Computed values

Task: estimate the r²SCAN+U result for a random substitutional alloy of V0.5Ge0.5O2 (P4_2/mnm, No. 136).
Answer: enthalpy of mixing -3.7 meV per atom, enthalpic interaction parameter -0.044 eV per shared site, net spin magnetic moment per atom 0.17 μB per atom, D_calc 5.43 g/cc and excess volume relative to Vegard's law -0.2 %

Q: What does r²SCAN+rVV10 give for a random substitutional alloy of Pb0.75Ni0.25S (Fm-3m, No. 225) (remark: The cell didn't keep the structure that is given, since its atoms lie 0.40 Å (rms) from their sites, so its values are those of a distorted form)?
A: The enthalpy of mixing is 118.0 meV per atom, the enthalpic interaction parameter is 1.259 eV per shared site, the D_calc is 7.01 g/cc and the excess volume relative to Vegard's law is 6.0 %.

Q: What does r²SCAN give for a random substitutional alloy of (Ga0.9375As0.0625)2O3 (C2/m, No. 12)?
A: The enthalpy of mixing is 27.9 meV per atom, the enthalpic interaction parameter is 1.191 eV per shared site, the D_calc is 5.83 g/cc and the excess volume relative to Vegard's law is -1.2 %.

Task: estimate the r²SCAN result for a random substitutional alloy of RuSiGe (10.9% Ge) (P2_13, No. 198).
Answer: enthalpy of mixing 5.0 meV per atom, enthalpic interaction parameter 0.102 eV per shared site, D_calc 8.46 g/cc and excess volume relative to Vegard's law 0.0 %

Q: What does r²SCAN give for a random substitutional alloy of RuAlGa (76.7% Ga) (Pm-3m, No. 221)?
A: The enthalpy of mixing is -4.3 meV per atom, the enthalpic interaction parameter is -0.048 eV per shared site, the D_calc is 9.95 g/cc and the excess volume relative to Vegard's law is 0.0 %.

Task: estimate the r²SCAN result for a random substitutional alloy of LuAgAu3 (I4/m, No. 87).
Answer: enthalpy of mixing -33.6 meV per atom, enthalpic interaction parameter -0.224 eV per shared site, D_calc 15.63 g/cc and excess volume relative to Vegard's law 0.0 %